Formula	Symmetry	Theory	Remark	Result	experimental value
quaternary Heusler SnRhCoMn	No. 216	r²SCAN	-	mass density 9.64 g/cm³; ΔE vs. competing phases 3 meV per atom; cohesive energy 4.53 eV atom⁻¹; DOS at the Fermi level 0.30 per eV per atom	-
VHgNaO4	No. 74	r²SCAN+U	-	mass density 5.96 g/cm³; ΔE vs. competing phases 48 meV per atom	-
Bi16ZnNi7O48	C2/m	r²SCAN+U	-	mass density 8.38 g/cm³; ΔE vs. competing phases 17 meV per atom; DOS at the Fermi level 0.02 per eV per atom	-
Ir2ScO6	No. 136	r²SCAN	-	mass density 8.75 g/cm³; ΔE vs. competing phases 20 meV per atom; cohesive energy 5.61 eV atom⁻¹; DOS at the Fermi level 0.40 per eV per atom	-
BeF2 (beryllium fluoride)	No. 140	r²SCAN+rVV10	-	mass density 2.39 g/cm³; cohesive energy 5.22 eV atom⁻¹	BeF2 (amorphous, glass): density 1.99 g/cm³; BeF2 (phase not stated): cohesive energy 359.4 kcal/mol
YAlC	Cmcm	vdW-DF-cx	-	mass density 4.42 g/cm³; ΔE vs. competing phases -17 meV per atom; DOS at the Fermi level 0.14 per eV per atom	-
UHgO4	No. 14	r²SCAN	-	mass density 9.28 g/cm³; cohesive energy 5.18 eV atom⁻¹	-
In2MgSe2S2	No. 166	r²SCAN+rVV10	-	mass density 4.43 g/cm³; ΔE vs. competing phases 9 meV per atom; cohesive energy 3.65 eV atom⁻¹	-
Nb4BaK3O12	No. 229	r²SCAN+rVV10	-	mass density 5.25 g/cm³; ΔE vs. competing phases 0 meV per atom; cohesive energy 6.26 eV atom⁻¹; DOS at the Fermi level 0.15 per eV per atom	-
AlInTaY3Si4	No. 6	r²SCAN	-	mass density 5.92 g/cm³; cohesive energy 5.05 eV atom⁻¹; DOS at the Fermi level 0.304 per eV per atom	-
Co2O(PO4)	C2/c	r²SCAN+U	-	mass density 4.40 g/cm³	-
BiSc2Se	No. 166	r²SCAN+rVV10	-	mass density 6.75 g/cm³; ΔE vs. competing phases 50 meV per atom; cohesive energy 4.73 eV atom⁻¹; DOS at the Fermi level 0.51 per eV per atom	-
AlMn8Sc3	No. 1	r²SCAN	-	mass density 5.04 g/cm³	-
PbBaSi2O6	No. 4	r²SCAN	-	mass density 5.21 g/cm³; ΔE vs. competing phases 20 meV per atom; cohesive energy 5.93 eV atom⁻¹	-
Zn2Au5Ag5	No. 12	r²SCAN	-	mass density 13.59 g/cm³; ΔE vs. competing phases 22 meV per atom; cohesive energy 2.97 eV atom⁻¹; DOS at the Fermi level 0.26 per eV per atom	-
CaIn2Sn2	Cmcm	r²SCAN	-	mass density 6.35 g/cm³	-
InAlN2	Pca21	r²SCAN	-	mass density 5.57 g/cm³; cohesive energy 4.73 eV atom⁻¹	-
V2O5 (vanadium pentoxide)	No. 75	r²SCAN	-	mass density 3.37 g/cm³; ΔE vs. competing phases 17 meV per atom; cohesive energy 5.82 eV atom⁻¹	V2O5 (Pmmn): cohesive energy 5.56 eV per atom; V2O5 (rhombic, Pmmn): density 3.357 g/cm³ (291 K)
MnAg2Au2	C2/m	r²SCAN	-	mass density 13.01 g/cm³; ΔE vs. competing phases 44 meV per atom; cohesive energy 3.31 eV atom⁻¹; DOS at the Fermi level 0.30 per eV per atom	-
Al4GdCa	No. 216	r²SCAN	-	mass density 4.07 g/cm³; ΔE vs. competing phases 17 meV per atom; cohesive energy 3.86 eV atom⁻¹; DOS at the Fermi level 0.44 per eV per atom	-
Ga4As3N	No. 215	r²SCAN	-	mass density 5.54 g/cm³; ΔE vs. competing phases 221 meV per atom; cohesive energy 3.38 eV atom⁻¹; DOS at the Fermi level 0.05 per eV per atom	-
AuV	No. 123	r²SCAN	-	mass density 13.53 g/cm³; maximum first-shell Au–neighbour separation r_max 2.813 Å	-
amorphous (Y2O3)0.91(Al2O3)0.09	-	r²SCAN+rVV10	a learned potential made the glass	ρ 4.973 g/cm³; Young's modulus of elasticity 111.770 GPa; mean cation coordination number 5.929; mean bond length 2.255 Å; formation energy -3.762 eV atom⁻¹	-
ordered Na2CdSTe0.5Se0.5	No. 8	r²SCAN	-	mass density 3.890 g/cm³; average nearest-neighbor distance ⟨dNN⟩ 2.699 Å; cell length a 16.18 Å; lattice constant b 4.520 Å; c lattice constant 7.826 Å; ∠(a, c) of the conventional cell 118.8 °	-